Calculated properties

formula & space group & theory & ΔHf [eV per atom] \\
\hline
Ca3Co4Ga2 & C2/m & r2SCAN & -0.13 \\
La2Be30Si3 & P-6 & r2SCAN & -0.08 \\